DFT (PBEsol) run on orthorhombic NbCrSn₄ in F222 finished: cell volume V (48 atoms) = 983.5 Å³, volume per atom = 20.49 Å³
PET-MAD-S 1.6 (machine-learned potential) run on wurtzite cadmium selenide in P6₃mc finished: cell volume = 115.4 Å³, number of formula units Z = 2, volume per atom = 28.84 Å³
r2SCAN meta-GGA run on orthorhombic CuHgInTe₃ in C222₁ finished: volume of the conventional unit cell = 767.0 Å³, number of atoms in the cell = 24
PBE+D3(BJ) run on WMo3Te8 in Pm finished: unit cell volume = 289.9 Å³, number of formula units Z = 1